| formula | symmetry | case | theory | remark | result |
|---|---|---|---|---|---|
| Ag₂Al | P4/nmm | - | MS-PBEl | doubtful | density of states within about 0.2 eV of the Fermi level 0.296 states/eV per atom |
| Pt4Cu | I4/m | (101) surface, 9.8 Å film | LDA | - | density of states within about 0.2 eV of the Fermi level 1.483 states/eV per atom |
| Ti₂PdAl₃ | R3̄m | - | PBEsol | - | density of states within about 0.2 eV of the Fermi level 1.022 states/eV per atom; spin polarisation near the Fermi level -2.40 %; shear modulus (Hill average) 85.94 GPa; Young's modulus (Hill average) 209.3 GPa; elastic constant C11 220.9 GPa; elastic constant C12 43.03 GPa |
| YTiWIr₂ | I4̄m2 | - | PBEsol | - | density of states within about 0.2 eV of the Fermi level 0.651 states/eV per atom; shear modulus (Hill average) 59.81 GPa; Young's modulus (Hill average) 162.1 GPa; elastic constant C11 269.3 GPa; elastic constant C12 135.6 GPa; elastic constant C13 151.0 GPa |